* HfP₃Sc₂ [C2/m]: r²SCAN mean interband ε2 from 800 to 2500 nm 6.1
* B₁₀Ca₂Ni [Pbam]: r²SCAN mean interband ε2 from 800 to 2500 nm 5.4
* Sc2AuGe [P21/m]: r²SCAN mean interband ε2 from 800 to 2500 nm 20
* Ge₂Ti₂W [P4/mbm]: r²SCAN mean interband ε2 from 800 to 2500 nm 41
* AuPd₄Sb [C2/m]: r²SCAN mean interband ε2 from 800 to 2500 nm 37
* ErGa [Cmcm]: r²SCAN mean interband ε2 from 800 to 2500 nm 24
* CN₂O₂Sc₆ [C2/m]: r²SCAN mean interband ε2 from 800 to 2500 nm 11
* Ca2LaRh2 [Immm]: r²SCAN mean interband ε2 from 800 to 2500 nm 26
* Hf₃Ir₇Si₄ [C2/m]: r²SCAN mean interband ε2 from 800 to 2500 nm 26
* AlSnTi₆ [P6̄m2]: r²SCAN mean interband ε2 from 800 to 2500 nm 44
* FeMoTa [P4/nmm]: r²SCAN mean interband ε2 from 800 to 2500 nm 53
* CuIr₂Ti [P4/mmm]: r²SCAN mean interband ε2 from 800 to 2500 nm 34
* AlC₂PV₄ [P6̄m2]: r²SCAN mean interband ε2 from 800 to 2500 nm 31
* ordered PdGe₀.₅Si₀.₅ [Pmn2₁]: r²SCAN mean interband ε2 from 800 to 2500 nm 25
* Ga₃Mg₄Zn [P4/mmm]: r²SCAN mean interband ε2 from 800 to 2500 nm 59
* PdS₅Ta₂ [C2/m]: r²SCAN mean interband ε2 from 800 to 2500 nm 12